Task: estimate the GGA-PBEsol result for ZnLaScCd [F-43m, cubic].
Answer: unit cell volume (Z = 4) 379.1 Å³

Q: What does GGA-PBEsol give for HfTiAuCu [P4mm, tetragonal] (remark: doubtful: it relaxed to a cell whose proportions differ from the given one's by over 8%)?
A: The conventional cell volume (4 atoms) is 65.41 Å³.

Task: estimate the GGA-PBEsol result for Sr2SnO2Se2 [C2/m, monoclinic].
Answer: unit-cell volume (Z = 2) 295.0 Å³

Task: estimate the DFT-LDA result for hcp Au.
Answer: unit cell volume 33.81 Å³ and number of atoms in the cell 2

Task: estimate the r²SCAN result for Mo3N2 [R-3m].
Answer: cell volume V (hexagonal axes) 168.2 Å³ and number of formula units Z 3

Task: estimate the r2SCAN+rVV10 result for Mn5TeCl9 [P21/c, monoclinic].
Answer: volume of the unit cell 1343 Å³ and number of atoms in the cell 60

Task: estimate the HSE result for ScNi2Pt2Au [Imm2, orthorhombic].
Answer: volume of the conventional unit cell 179.1 Å³, number of formula units Z 2 and volume per atom 14.92 Å³

Q: What does revTPSS give for Rb2CdSe2O6 [R-3m, rhombohedral]?
A: The unit-cell volume (hexagonal axes, Z = 3) is 578.8 Å³ and the volume per atom is 17.54 Å³.

Q: What does r²SCAN give for CaPt2GaSn [P4/nmm, tetragonal]?
A: The unit-cell volume is 204.7 Å³, the number of atoms in the cell is 10 and the volume per atom is 20.47 Å³.

Task: estimate the r2SCAN+D3(BJ) result for SnTaSe2Te2 [Cm, monoclinic].
Answer: volume of the unit cell (Z = 4) 650.4 Å³

Task: estimate the PW91 result for In2GaN3 [P-3m1, trigonal].
Answer: volume of the conventional unit cell 72.78 Å³ and number of formula units Z 1

Q: What does GGA-PBE give for LaNbO4 [P-4m2]?
A: The unit-cell volume (Z = 1) is 77.66 Å³.

Q: What does r2SCAN+rVV10 give for Ba2CuP2 [C2/m, monoclinic]?
A: The unit cell volume (20 atoms) is 512.8 Å³.

Task: estimate the GGA-PBE result for NaCuZn2H6 [Fm-3m, cubic].
Answer: unit cell volume (40 atoms) 374.0 Å³ and volume per atom 9.349 Å³

Q: What does GGA-PBEsol give for rock-salt CaS [Fm-3m]?
A: The unit cell volume (Z = 4) is 181.0 Å³.

Q: What does r2SCAN+rVV10 give for SnGeTe2 [Pm, monoclinic]?
A: The unit-cell volume is 120.5 Å³ and the number of formula units Z is 1.